crystal & symmetry & system & method & remark & result \\
\hline
CaLa₃Co₈P₈ & P4/mmm, tetragonal & - & r2SCAN & - & volume 15.5 Å³ per atom \\
NbWMo₃ & Cmcm, orthorhombic & - & HSE06 & - & calculated band gap 0.00 eV \\
HoPaSe₄ & C2/m, monoclinic & - & r²SCAN+rVV10 & - & hole density of states mass 0.79 m_e; effective density of valence states at 300 K 1.8e+19 per cm³; distance to the next valence band 0.69 eV \\
TlAlF₆ & R3̄, rhombohedral & - & HSE06 & without LO-TO splitting & top optical phonon 631 cm⁻¹ \\
C10H15ClN4O4 & P21 & - & r²SCAN+rVV10 & - & energy above hull 354 meV/atom; cohesive energy 4.46 eV/atom; density 1.64 g/cm³ \\
defect chalcopyrite ZnGa2Se4 & I-4 & Se on Zn's site & r²SCAN with HSE06 band edges & - & unpaired electrons (charge +2) 0.00; unpaired electrons (charge +1) 1; unpaired electrons (charge 0) 0.00; unpaired electrons (charge -1) 1; unpaired electrons (charge -2) 0.00 \\
CoW₂₃N₄₈ & C2, monoclinic & - & r2SCAN & - & calculated band gap 0.00 eV \\
Hf₂ZrMn₉ & R3̄m, rhombohedral & - & r2SCAN & - & log moment slope with log volume 1.31; hydrostatic bulk modulus 81.2 GPa \\
CaPdAuSi₂ & I4̄m2, tetragonal & - & r2SCAN & - & quadrupole coupling size (Pd) 18.6 MHz; highest NQR line (Pd) 5.59 MHz \\
NaAlP₂S₆ & Fdd2, orthorhombic & - & r2SCAN & - & electron Frohlich coupling 1.89; electron polaron binding 78 meV; electron polaron mass 1.5 m_e; mean longitudinal polar phonon 40 meV \\
Y6GaSe2S3 & C2/m & - & r2SCAN & - & interband ε2 (0.5 eV) 31; interband ε2 (0.75 eV) 11; interband ε2 (1 eV) 7.1; interband ε2 (1.25 eV) 8.1; interband ε2 (1.5 eV) 9.9; interband ε2 (2 eV) 7.5 \\
ZrNb₂Te₆ (201̄) & C2/m, monoclinic & - & r²SCAN+D4 & - & work function 4.90 eV \\
Ta₃V₈Pt & R3m, rhombohedral & - & r2SCAN & - & elastic constant (C11) 324 GPa; elastic constant (C12) 152 GPa; elastic constant (C13) 155 GPa; elastic constant (C33) 329 GPa; elastic constant (C44) 78.1 GPa; elastic constant (C14) 1.4 GPa \\
Ca₂CuAlO₅ & Ima2, orthorhombic & at 600 K & r2SCAN & - & median free path (heat carriers) 9.7 nm; median speed (heat carriers) 3.8 km/s; median lifetime (heat carriers) 2.2 ps \\
Rh₂SnBi & P6̄m2, hexagonal & - & r2SCAN & - & calculated band gap 0.00 eV \\
RbFeSe₂ & C2/c, monoclinic & - & r²SCAN+rVV10 & - & rms displacement at 298 K (Se, a) 0.142 Å; rms displacement at 298 K (Se, b) 0.144 Å; rms displacement at 298 K (Se, c) 0.122 Å \\
Ba3Cr2S6 & R-3c & at 600 K & r2SCAN & - & lattice thermal conductivity (a) 0.94 W/(m K); lattice thermal conductivity (b) 0.94 W/(m K); lattice thermal conductivity (c) 1.6 W/(m K) \\
LaYCu₂O₂Se₂ & P4mm, tetragonal & - & r2SCAN & - & refractive indices for light polarised (across c) 2.740; refractive indices for light polarised (along c) 2.525 \\
Y2BiIrO8 & Cmmm & - & r²SCAN shifted to the HSE06 gap & - & refractive index at long wavelengths 2.45; electronic permittivity 6.01; refractive index at 589 nm 2.82; birefringence at long wavelengths 0.611; birefringence at 589 nm 0.860; onset of direct absorption at 1 per μm 2.30 eV \\
antimony trioxide & Pccn, orthorhombic & point defect Cuᵢ, in the growth that favours it most & r²SCAN with HSE06 band edges & - & formation energy with Fermi level at valence band top (charge +1) -0.28 eV; formation energy with Fermi level at valence band top (charge 0) 2.54 eV; formation energy with Fermi level at valence band top (charge -1) 4.82 eV \\
Y₆C₃Se₂ & C2/m, monoclinic & - & r2SCAN & - & states at the Fermi level per eV per atom of its element (Y 4d) 0.53; states at the Fermi level per eV per atom of its element (C 2p) 0.041; states at the Fermi level per eV per atom of its element (Se 4p) 0.031 \\
RhPt₂Sn & P4/mmm, tetragonal & +2.4% uniaxial strain along [110] & r2SCAN & - & mean transverse strain -0.730 % \\
Zn2TeSe & R3m & at 300 K & r²SCAN+rVV10 & - & frequency below which heat is carried (50%) 41 cm-1; frequency below which heat is carried (90%) 80 cm-1 \\
Co₂RuSi₂ & R3m, rhombohedral & - & PET-OMat-S (machine-learned potential) & - & bulk modulus 205 GPa \\
TiNbCuAl₅ & P4/mmm, tetragonal & - & PBEsol & - & lowest optical phonon at the zone centre (negative if imaginary) 55.37 cm⁻¹ \\
InAsSb (Sb content 62.5%)/InGaSb (In content 43.75%) heterojunction grown on In₀.₅₆₂₅Al₀.₄₃₇₅Sb(001) & - & - & HSE06 with spin–orbit coupling & a layer has next to no gap & electron barrier from the first layer into the second 0.292 eV; hole barrier from the first layer into the second -0.162 eV; calculated first layer's gap -0.034 eV; calculated second layer's gap 0.096 eV \\
Y₂AgAl & Pmma, orthorhombic & - & r2SCAN & - & resistivity times mean free path along worst axis 23.4 ×10⁻¹⁶ Ω m² \\
CoOF₃ & C2/m, monoclinic & - & r²SCAN+U+rVV10 & - & energy above hull 138 meV/atom; density 3.75 g/cm³ \\
potassium dibromotetranitroplatinate(IV) & P2₁/c, monoclinic & - & r2SCAN & - & field gradient Vzz (K) -0.76 ×10²¹ V/m²; field gradient's asymmetry (K) 0.67; quadrupole coupling size (K) 1.11 MHz; highest NQR line (K) 0.593 MHz; field gradient Vzz (Br) 59.8 ×10²¹ V/m²; field gradient's asymmetry (Br) 0.03 \\
ZnPdPt₂O₆ & Cmmm, orthorhombic & at 300 K & r2SCAN & - & cubic forces at classical thermal displacements percent of harmonic 12; four phonon percent of heat carrying phonons scattering 12; tunnelling percent of conductivity 1 \\
DyNiAl2 & Cmcm & - & r2SCAN & - & volume 17.6 Å³ per atom \\
Yb₂CoOsO₆ & P1̄, triclinic & - & r²SCAN+U & - & electrons per atom (filled shells, Os 5d) 5.4; band centre from the Fermi level (filled shells, Os 5d) -5.30 eV; electrons per atom (filled shells, O 2p) 5.0; band centre from the Fermi level (filled shells, O 2p) -4.98 eV \\